{"formula": "a-Mg-Si-O-N (cation ratio Mg:Si = 64:36, N/(N+O) = 0.17)", "xc": "a learned potential", "specific mass [g/cm3]": 2.827, "number density of atoms [atoms/nm³]": 84.689, "mean cation co-ordination number": 4.533}